Calculated properties

compound  space group  theory  result
Zn3Ta2O8  C2/c  r2SCAN  electron Frohlich coupling 2.16; electron polaron binding 160 meV; electron polaron mass 1.2 m_e; mean longitudinal polar phonon 72 meV
perovskite caesium calcium hydride  -  r2SCAN  electron Frohlich coupling 1.55; electron polaron binding 162 meV; electron polaron mass 0.64 m_e; hole Frohlich coupling 2.36; hole polaron binding 250 meV; hole polaron mass 1.8 m_e
CuGa(SO4)2  C2/m  r2SCAN  electron Frohlich coupling 2.67; electron polaron binding 148 meV; electron polaron mass 0.94 m_e; hole Frohlich coupling 12.4; mean longitudinal polar phonon 54 meV
cadmium carbodiimide  R-3m, no. 166  r2SCAN  electron Frohlich coupling 2.21; electron polaron binding 111 meV; electron polaron mass 1.0 m_e; mean longitudinal polar phonon 49 meV
half-Heusler CoZrSb  F-43m, no. 216  r2SCAN  electron Frohlich coupling 0.536; electron polaron binding 19 meV; electron polaron mass 1.8 m_e; hole Frohlich coupling 0.459; hole polaron binding 16 meV; hole polaron mass 1.4 m_e
SnLaSbO6  P312, no. 149  r2SCAN  electron Frohlich coupling 2.17; electron polaron binding 128 meV; electron polaron mass 0.71 m_e; mean longitudinal polar phonon 57 meV
hafnium zirconate  I41md, no. 109  r2SCAN  electron Frohlich coupling 2.89; electron polaron binding 189 meV; electron polaron mass 1.8 m_e; mean longitudinal polar phonon 63 meV
monocalcium dialuminate  C2/c, no. 15  r2SCAN  electron Frohlich coupling 2.56; electron polaron binding 169 meV; electron polaron mass 0.73 m_e; hole Frohlich coupling 6.85; mean longitudinal polar phonon 64 meV
diindium trisulfide  I41md, no. 109  r2SCAN+rVV10 and r2SCAN  electron Frohlich coupling 1.14; electron polaron binding 32 meV; electron polaron mass 0.36 m_e; hole Frohlich coupling 2.37; hole polaron binding 68 meV; hole polaron mass 2.5 m_e
zinc-blende gallium(III) antimonide  -  r2SCAN+rVV10 and r2SCAN  electron Frohlich coupling 0.016; electron polaron binding 0.47 meV; electron polaron mass 0.029 m_e; hole Frohlich coupling 0.049; hole polaron binding 1.4 meV; hole polaron mass 0.29 m_e
TlBS2  R-3m, no. 166  r2SCAN  electron Frohlich coupling 4.21; electron polaron binding 78 meV; hole Frohlich coupling 3.31; hole polaron binding 60 meV; mean longitudinal polar phonon 17 meV
AlGaZn3Se6  R3, no. 146  r2SCAN  electron Frohlich coupling 0.517; electron polaron binding 15 meV; electron polaron mass 0.20 m_e; hole Frohlich coupling 1.46; hole polaron binding 44 meV; hole polaron mass 1.5 m_e
BaSb  P-6m2, no. 187  r2SCAN+rVV10 and r2SCAN  electron Frohlich coupling 0.566; electron polaron binding 8.9 meV; electron polaron mass 0.15 m_e; hole Frohlich coupling 0.875; hole polaron binding 14 meV; hole polaron mass 0.76 m_e
NdSF  P4/nmm, no. 129  r2SCAN  electron Frohlich coupling 1.41; electron polaron binding 62 meV; electron polaron mass 0.52 m_e; hole Frohlich coupling 1.93; hole polaron binding 85 meV; hole polaron mass 1.0 m_e
Ga2ZnTeSe3  P1, no. 1  r2SCAN+rVV10 and r2SCAN  electron Frohlich coupling 0.345; electron polaron binding 9.8 meV; electron polaron mass 0.17 m_e; hole Frohlich coupling 0.642; hole polaron binding 18 meV; mean longitudinal polar phonon 28 meV
Zn2(AsO4)(OH)  P-1  r2SCAN  electron Frohlich coupling 1.96; electron polaron binding 108 meV; electron polaron mass 0.52 m_e; hole Frohlich coupling 6.08; mean longitudinal polar phonon 54 meV